| formula | space group | functional | result |
|---|---|---|---|
| Al3AuZr3Si2 | P-62m | r2SCAN | average Zr Bader charge 1.35 e; average Au Bader charge -3.16 e; average Al Bader charge 1.37 e; average Si Bader charge -2.50 e |
| SnAuLa | P6_3/mmc | r2SCAN | average La Bader charge 1.62 e; average Au Bader charge -1.15 e; average Sn Bader charge -0.47 e |
| RhNiCuS4 | Imma | r2SCAN | average Cu Bader charge 0.61 e; average Ni Bader charge 0.77 e; average Rh Bader charge 0.64 e; average S Bader charge -0.50 e |
| Na2CuSe2O8 | P-1 | r²SCAN+U | average Na Bader charge 0.91 e; average Cu Bader charge 1.28 e; average Se Bader charge 2.96 e; average O Bader charge -1.13 e |
| C6H13Cl2NO2PtS | P-1 | r²SCAN+rVV10 | average N Bader charge -0.56 e; average H Bader charge 0.12 e; average Pt Bader charge 0.56 e; average C Bader charge 0.03 e; average O Bader charge -1.03 e; average S Bader charge 1.38 e |
| La4NiCo3O12 | P-1 | r²SCAN+U | average La Bader charge 2.16 e; average Ni Bader charge 1.36 e; average Co Bader charge 1.63 e; average O Bader charge -1.24 e |
| VMg30BiO32 | P4/mmm | r²SCAN+U | average Bi Bader charge 1.25 e; average Mg Bader charge 1.74 e; average V Bader charge 1.44 e; average O Bader charge -1.72 e |
| Cs3As2Br6Cl3 | P-3m1 | r²SCAN+rVV10 | average Cs Bader charge 0.86 e; average As Bader charge 1.14 e; average Br Bader charge -0.48 e; average Cl Bader charge -0.65 e |
| VCeSrO4 | I4mm | r²SCAN+U | average Sr Bader charge 1.58 e; average Ce Bader charge 2.07 e; average V Bader charge 1.92 e; average O Bader charge -1.39 e |
| ScTaIr2Sb2 | Pmn21 | r2SCAN | average Sc Bader charge 1.61 e; average Ta Bader charge 1.55 e; average Ir Bader charge -1.65 e; average Sb Bader charge 0.07 e |
| TlBSe3 | Cc | r2SCAN | average Tl Bader charge 0.61 e; average B Bader charge 0.83 e; average Se Bader charge -0.48 e |
| Al9Ru2Y3 | Immm | r2SCAN | average Y Bader charge 1.54 e; average Ru Bader charge -3.02 e; average Al Bader charge 0.16 e |
| In6IrMg12 | R-3 | r2SCAN | average Mg Bader charge 1.29 e; average Ir Bader charge -3.32 e; average In Bader charge -2.03 e |
| C5H9NO3 | P2_1/c | r²SCAN+rVV10 | average C Bader charge 0.68 e; average H Bader charge 0.16 e; average O Bader charge -1.21 e; average N Bader charge -1.26 e |
| Zn2ZrY3 | P4/mmm | r2SCAN | average Y Bader charge 1.31 e; average Zr Bader charge -0.98 e; average Zn Bader charge -1.48 e |
| C8H23AgN2O5 | P-1 | r²SCAN+rVV10 | average Ag Bader charge 0.53 e; average C Bader charge 0.30 e; average O Bader charge -1.27 e; average N Bader charge -1.13 e; average H Bader charge 0.25 e |
| Ti3Se5 | P-1 | r2SCAN | average Ti Bader charge 1.63 e; average Se Bader charge -0.98 e |
| ZnAgSrBa | F-43m | r2SCAN | average Ba Bader charge 1.06 e; average Sr Bader charge 1.26 e; average Ag Bader charge -1.26 e; average Zn Bader charge -1.06 e |
| cementite-type Co3C | - | r2SCAN | average Co Bader charge 0.35 e; average C Bader charge -1.04 e |
| AlMgTlCl6 | P312 | r²SCAN+rVV10 | average Tl Bader charge 0.80 e; average Mg Bader charge 1.74 e; average Al Bader charge 2.47 e; average Cl Bader charge -0.84 e |
| Li5SbO5 | C2/m | r2SCAN | average Li Bader charge 0.89 e; average Sb Bader charge 3.07 e; average O Bader charge -1.51 e |
| Pt3PdEu4 | Pmm2 | r2SCAN | average Eu Bader charge 1.33 e; average Pd Bader charge -1.12 e; average Pt Bader charge -1.39 e |
| Ra2Te3 | P-1 | r²SCAN+rVV10 | average Ra Bader charge 1.45 e; average Te Bader charge -0.97 e |
| C16H11N3PtS4 | P-1 | r²SCAN+rVV10 | average Pt Bader charge 0.53 e; average C Bader charge 0.12 e; average N Bader charge -1.24 e; average S Bader charge 0.05 e |